Computed values

DFT (r2SCAN) run on UFe₂P₂ (space group I4/mmm) finished: elastic constant (C11) = 269 GPa, elastic constant (C12) = 84.2 GPa, elastic constant (C13) = 81.3 GPa, elastic constant (C33) = 216 GPa, elastic constant (C44) = 106 GPa, elastic constant (C66) = 62.2 GPa
DFT (r2SCAN) run on Na₂PbV₂O₇ (space group R32) finished: energy above hull = 76 meV/atom, cohesive energy = 5.10 eV/atom, density = 3.44 g/cm³, formation energy with spin-orbit coupling = -2.218 eV/atom
hybrid DFT (HSE06) run on Ag₂PbMo₂O₈ (space group R3̄m) finished: calculated band gap = 3.8 eV
r2SCAN+rVV10 run on C28H34Cl4Cu2N4O2 (space group P1) finished: formation energy = -0.2 eV/atom
r2SCAN+rVV10 run on CuH₁₀As₄O₁₆ (space group P1̄) finished: elastic constant (C44) = 23.8 GPa, elastic constant (C55) = 20.0 GPa, elastic constant (C66) = 23.7 GPa, elastic constant (C14) = 5.1 GPa, elastic constant (C15) = -7.9 GPa, elastic constant (C16) = -1.0 GPa
anisotropic Eliashberg theory in r2SCAN run on Zr₃GaO (space group Cmcm) finished: superconducting temperature by anisotropic Eliashberg theory in r2SCAN = 1.0 K
DFT (r2SCAN) run on Ga₇Al₅ (space group C2/m) finished: unscreened plasma energy of free electrons = 10.45 eV, least unscreened plasma energy over polarisations = 10.12 eV, lowest plasmon = 14.46 eV, plasmonic quality −ε1/ε2 at 633 nm = 4.5, sunlight absorbed by an opaque piece = 5 %, daylight through a 10 nm film = 8 %
r2SCAN+U run on BaSr₂CrO₅ (space group I4/mcm), 300 K finished: cubic forces at classical thermal displacements percent of harmonic = 17, four phonon percent of heat carrying phonons scattering = 18, tunnelling percent of conductivity = 28
r2SCAN+U run on Tl₂GaCrF₆ (space group Pmmn) finished: energy above hull = 79 meV/atom, density = 6.25 g/cm³, formation energy with spin-orbit coupling = -2.313 eV/atom
PET-OMat-S (machine-learned potential) run on Pd₆Te₃Se (space group R3) finished: transverse speed of sound in a polycrystal = 1.748 km/s, elastic Debye temperature = 211.3 K
r2SCAN+rVV10 run on CsK₂TeCl (space group Cmcm) finished: electron density of states mass = 0.36 m_e, effective density of conduction states at 300 K = 5.5e+18 per cm³, distance to the next conduction band = 1.14 eV, hole mass = 1.7 m_e, hole density of states mass = 5.2 m_e, effective density of valence states at 300 K = 2.9e+20 per cm³
hybrid DFT (HSE06) run on ZnGa₂GeN₄ (space group I4̄2m), vacancy on the germanium sublattice (VGe) (remark: further charges may be stable) finished: transition level above valence band (+1/0) = 1.73 eV, transition level below conduction band (+1/0) = 1.26 eV, transition level above valence band (0/-2) = 2.57 eV, transition level below conduction band (0/-2) = 0.42 eV, transition level above valence band (-2/-3) = 2.97 eV, transition level below conduction band (-2/-3) = 0.02 eV
r2SCAN+rVV10 run on Ta₃N₅(001) on CaCN₂(011̄2) finished: work of separation = 1.40 J/m², shortest distance across = 2.20 Å, interface dipole = 1.02 eV
DFT (r2SCAN) run on CrIr₂Al₈ (space group Immm) finished: bulk modulus = 145 GPa
DFT (r2SCAN) run on FeCoPt₆ (space group P4/mmm) finished: nearest neighbours (Co–Pt) = 2.74 Å, nearest neighbours (Fe–Pt) = 2.74 Å, nearest neighbours (Pt–Pt) = 2.74 Å
HSE06 + SOC run on Ca₂ZnBi₂ (space group Cmc2₁) finished: undoped Seebeck coefficient (c, 300 K) = 29 μV/K, undoped Seebeck coefficient (c, 600 K) = 43 μV/K, undoped Seebeck coefficient (c, 900 K) = 49 μV/K
r2SCAN + SOC run on CuRhS2 (space group R-3m) (remark: The undoped crystal's own electrons and holes change the coefficient by 10 μV/K or more up to 10¹⁸ per cm³ at 600 K and up to 10¹⁹ at 900 K, and the second set's often at heavier doping and lower temperature too. Those values, of which some even have their sign reversed, hang on the gap, and on giving electrons and holes the same relaxation time. r2SCAN usually makes a gap too narrow. HSE06 gives these bands a gap of 1.65 eV) finished: undoped Seebeck coefficient with scattering by density of states (600 K) = -725 μV/K, undoped Seebeck coefficient with scattering by density of states (900 K) = -488 μV/K
DFT (r2SCAN) run on manganese hexacyanoosmate(II) (space group P3̄1m) finished: shear modulus = 29 GPa, Young's modulus = 77 GPa
r2SCAN+rVV10 run on NaI(100) on Sc₂O₂S(0001) finished: work of separation = 0.252 J/m², shortest distance across = 2.61 Å, interface dipole = 0.297 eV
DFT (r2SCAN) run on TiRu₃O₈ (space group Immm), 300 K finished: cubic forces at classical thermal displacements percent of harmonic = 14, four phonon percent of heat carrying phonons scattering = 7, tunnelling percent of conductivity = 2
r2SCAN+rVV10 run on AgC₂N₂H₄S (space group P1̄) finished: elastic constant (C24) = -2.4 GPa, elastic constant (C25) = -2.2 GPa, elastic constant (C26) = -1.9 GPa, elastic constant (C34) = 2.2 GPa, elastic constant (C35) = -5.6 GPa, elastic constant (C36) = 1.9 GPa
DFT (r2SCAN) run on cubic inverse perovskite Ca₃SiO finished: distance to the next valence band = 0.00 eV
hybrid DFT (HSE06) run on monoclinic hafnium oxide (space group P2₁/c), magnesium–lanthanum defect pair (MgHf–LaHf) (remark: the host may rearrange around La_Hf–Mg_Hf(-1)) finished: metastable transition level above valence band (-1/-2) = 1.92 eV, metastable transition level below conduction band (-1/-2) = 3.76 eV
DFT-PBEsol run on Cr4FeCoAl6 (space group Amm2) (remark: not the ground state) finished: magnetic moment = 0.9 μB/atom
sX-LDA run on In₃Al₂P₄As (space group R3m) finished: calculated smallest direct gap = 1.413 eV
r2SCAN+rVV10 run on C₈H₈ClNO₂ (space group P2₁) finished: electrons per atom (filled shells, N 2p) = 4.1, band centre from the valence band top (filled shells, N 2p) = -5.57 eV, electrons per atom (filled shells, Cl 3p) = 5.1, band centre from the valence band top (filled shells, Cl 3p) = -3.57 eV
r2SCAN + SOC run on AgInSe2 (space group R3m), electrons (remark: The undoped crystal's own electrons and holes change the coefficient by 10 μV/K or more up to 10²⁰ per cm³ at 300 K, up to 10²⁰ at 600 K and up to 10²⁰ at 900 K, and the second set's often at heavier doping and lower temperature too. Those values hang on the overlap, and on giving electrons and holes the same relaxation time. r2SCAN can close a real gap. HSE06 gives these bands no gap) finished: Seebeck coefficient at 900 K (doping 1e+18 per cm³) = -17 μV/K, Seebeck coefficient at 900 K (doping 1e+19 per cm³) = -18 μV/K, Seebeck coefficient at 900 K (doping 1e+20 per cm³) = -25 μV/K, Seebeck coefficient at 900 K (doping 1e+21 per cm³) = -45 μV/K
DFT (r2SCAN) run on Nb₄In₂CN (space group P3̄m1) finished: states at the Fermi level per eV per atom of its element (Nb 4d) = 0.83, states at the Fermi level per eV per atom of its element (In 5s) = 0.045, states at the Fermi level per eV per atom of its element (In 5p) = 0.17, states at the Fermi level per eV per atom of its element (C 2p) = 0.081, states at the Fermi level per eV per atom of its element (N 2p) = 0.15
r2SCAN+rVV10 with HSE06 band edges run on orthorhombic silicon diphosphide (space group Pbam), interstitial hydrogen (Hᵢ), defect formation energy minimized over growth conditions finished: formation energy with Fermi level at valence band top (charge +1) = 0.20 eV, formation energy with Fermi level at valence band top (charge 0) = 1.69 eV, formation energy with Fermi level at valence band top (charge -1) = 2.98 eV
hybrid DFT (HSE06) run on Ba₃FeRuO₈ (space group R3m) finished: largest spin moment on one atom = 3.471 μB
r2SCAN+rVV10 run on NbAs(101) on BaZnO₂(101̄0) finished: shortest distance across = 1.91 Å, interface dipole = 2.40 eV
DFT (r2SCAN) run on Ca₆IrAg₅ (space group Cmmm) finished: nearest neighbours (Ca–Ir) = 2.99 Å, nearest neighbours (Ca–Ag) = 3.07 Å